Computed values

Heusler ScCu<sub>2</sub>In / r²SCAN+rVV10, for the best-conducting or the mean polarisation (remark: above a zero of ε1 at 1.02 eV that is too damped to count) / lowest plasmon energy ħω_p (highest-conductivity or averaged polarization): 13.23 eV
HfTa<sub>3</sub>C<sub>2</sub> (P-3m1, No. 164) / r²SCAN, for the best-conducting or the mean polarisation (remark: above a zero of ε1 at 1.30 eV that is too damped to count) / lowest plasmon energy ħω_p (highest-conductivity or averaged polarization): 22.36 eV
Hf<sub>2</sub>ZrCo<sub>2</sub>Si<sub>3</sub> (Cmcm, No. 63) / r²SCAN, for the best-conducting or the mean polarisation (remark: above a zero of ε1 at 0.65 eV that is too damped to count) / lowest plasmon energy ħω_p (highest-conductivity or averaged polarization): 19.07 eV
Mn<sub>6</sub>Ga<sub>2</sub>C (P4/mmm, No. 123) / r²SCAN, for the best-conducting or the mean polarisation (remark: above a zero of ε1 at 0.73 eV that is too damped to count) / lowest plasmon energy ħω_p (highest-conductivity or averaged polarization): 16.69 eV
Sr<sub>2</sub>LaY<sub>2</sub>Se<sub>4</sub>I<sub>2</sub> (I4mm, No. 107) / r²SCAN+rVV10, for the best-conducting or the mean polarisation / lowest plasmon energy ħω_p (highest-conductivity or averaged polarization): 1.89 eV